Al3AsInP3 (space group Amm2) | PET-OMat-S (machine-learned potential) | directionally averaged lattice thermal conductivity κL at 300 K: 23.66 W/m-K | orientation-averaged phonon thermal conductivity at 300 K for isotopically pure material: 23.70 W/m-K
Ga2AlBP4 (space group R3m) | PET-MAD-S 1.6 (machine-learned potential) | directionally averaged lattice thermal conductivity κL at 300 K: 24.84 W/m-K | κL perpendicular to c at 300 K: 27.75 W/m-K | c-axis phonon thermal conductivity κph at T = 300 K: 19.03 W/m-K | orientation-averaged phonon thermal conductivity at 300 K for isotopically pure material: 25.58 W/m-K
Zn8SO7 (space group P3m1) | PET-MAD-S 1.6 (machine-learned potential) | directionally averaged lattice thermal conductivity κL at 300 K: 19.78 W/m-K | κL perpendicular to c at 300 K: 18.94 W/m-K | c-axis phonon thermal conductivity κph at T = 300 K: 21.46 W/m-K | orientation-averaged phonon thermal conductivity at 300 K for isotopically pure material: 21.34 W/m-K
Si (space group C2/m), at 1 GPa | PET-OMat-S (machine-learned potential) | directionally averaged lattice thermal conductivity κL at 300 K: 57.34 W/m-K | orientation-averaged phonon thermal conductivity at 300 K for isotopically pure material: 59.33 W/m-K [experiment: Si (diamond, Fd-3m) at ambient pressure: thermal conductivity = 1.5 W/(cm K)]